VCo7 in P-6m2 by DFT (r2SCAN) => volume of the unit cell 86.80 Å³, number of atoms in the cell 8
TaLaPbSrO₆ in Cm by hybrid DFT (HSE06) => unit cell volume (20 atoms) 306.8 Å³
LaBa2Cu3O7 in Pmmm by DFT-PBEsol => unit cell volume (13 atoms) 175.3 Å³
Rb₄OI₂ in I4/mmm by r2SCAN+rVV10 => unit-cell volume 544.0 Å³, number of formula units Z 2, volume per atom 38.86 Å³